First-principles data

DFT-PBEsol predicts that Y₃TiN₄ (Pm3̄m) has a shear modulus (Hill average) of 142.6 GPa, a Young's modulus (Hill average) of 342.1 GPa, a highest zone-centre vibration of the computed cell of 507.1 cm⁻¹, a Poisson's ratio (Hill average) of 0.200, a longitudinal speed of sound in a polycrystal of 8.030 km/s and a transverse speed of sound in a polycrystal of 4.919 km/s.
MACE-MPA-0 (machine-learned potential) gives R8 Si (remark: doubtful: this method may have relaxed the cell to another structure than the given one) a shear modulus (Hill average) of 49.93 GPa, a Young's modulus (Hill average) of 119.9 GPa, an energy relative to the diamond structure of 139.6 meV/atom, a Poisson's ratio (Hill average) of 0.201, a Vickers hardness (empirical estimate) of 7.539 GPa and a longitudinal speed of sound in a polycrystal of 7.256 km/s. In experiments on Si (Fd-3m), the Young's modulus is 165 GPa, the Poisson's ratio is 0.28 (298 K) and the longitudinal speed of sound is 8.47 km/s. In experiments on Si (diamond cubic, Fd-3m), the shear modulus is 63.7 GPa (300 K, square root of c44(c11-c12)/2 from single-crystal constants). In experiments on Si (diamond, Fd-3m), the Knoop hardness is 1150 kgf/mm² (300 K).
PET-OMAD-S (machine-learned potential) predicts that ordered Cd₀.₂₅Zn₀.₇₅O (Cm) has a shear modulus (Hill average) of 29.91 GPa, a Young's modulus (Hill average) of 83.29 GPa, a Poisson's ratio (Hill average) of 0.392, a longitudinal speed of sound in a polycrystal of 5.283 km/s, a transverse speed of sound in a polycrystal of 2.225 km/s and an elastic Debye temperature of 320.2 K.
DFT-PBEsol predicts that zinc-blende CdSe (F4̄3m) ((001) plane strained biaxially by +0.8%) has a shear modulus (Hill average) of 15.45 GPa, a Young's modulus (Hill average) of 42.12 GPa, an energy relative to the unstrained cell of 0.450 meV/atom, a mean in-plane stress, positive in tension of 0.363 GPa and a Poisson's ratio (Hill average) of 0.363. In the lab, CdSe (F-43m) shows a Young's modulus of 53 GPa (film, on GaSb (211)B substrate, nanoindentation). In the lab, unstrained CdSe (P63mc) shows a shear modulus of 15.3 GPa and a Poisson's ratio of 0.37.
MACE-MPA-0+D3(BJ) (machine-learned potential) predicts that ordered Cd₀.₇₅Zn₀.₂₅Cl₂ (C2/m) has a shear modulus (Hill average) of 9.68 GPa, a Young's modulus (Hill average) of 25.05 GPa and a Poisson's ratio (Hill average) of 0.294.
DFT-PBEsol gives TiSi₃Ru₄ (Im3̄m) a shear modulus (Hill average) of 142.8 GPa, a Young's modulus (Hill average) of 365.6 GPa, a highest zone-centre vibration of the computed cell of 340.5 cm⁻¹, an energy of mixing from TiRu and SiRu in the Pm-3m structure of -83.28 meV/atom, a Poisson's ratio (Hill average) of 0.280 and a longitudinal speed of sound in a polycrystal of 7.279 km/s.
PET-OMAD-S (machine-learned potential) predicts that half-Heusler TiPtSn has a shear modulus (Hill average) of 54.99 GPa, a Young's modulus (Hill average) of 146.2 GPa, an elastic constant C11 of 203.3 GPa, an elastic constant C12 of 112.8 GPa, an elastic constant C44 of 62.66 GPa and a Poisson's ratio (Hill average) of 0.330.
PET-OMAD-S (machine-learned potential) predicts that Cd₂ZnSe₃ (P3m1) has a shear modulus (Hill average) of 18.37 GPa, a Young's modulus (Hill average) of 49.49 GPa, an elastic constant C11 of 80.97 GPa, an elastic constant C12 of 39.80 GPa, an elastic constant C13 of 37.16 GPa and an elastic constant C33 of 95.32 GPa.